Calculated properties

[HSE] orthorhombic CoAl2TeO8 [Cmmm, No. 65]: computed direct band gap = 2.31 eV, computed E_g (with SOC) = 2.02 eV
[HSE] SrAg2GeSe4 [Pmn21]: computed direct band gap = 1.90 eV, computed E_g (with SOC) = 1.57 eV
[HSE] Mg2ZnCl6 [P-31m]: computed direct band gap = 6.27 eV, computed E_g (with SOC) = 6.27 eV
[HSE] Ag3CrF6 [R-3c]: computed direct band gap = 3.55 eV
[HSE] monoclinic Li3ScPu2Te6 [C2/m, No. 12]: computed direct band gap = 1.65 eV
[HSE] triclinic Cs2Li2TiO4 [P-1, No. 2]: computed direct band gap = 5.70 eV
[HSE] chalcopyrite lithium gallium telluride, structure relaxed with r2SCAN+rVV10: computed direct band gap = 2.64 eV [observed: band gap 2.31 eV (chalcopyrite)]
[HSE] SrLaSn2SiP3S12 [P1]: computed direct band gap = 3.14 eV, computed E_g (with SOC) = 3.02 eV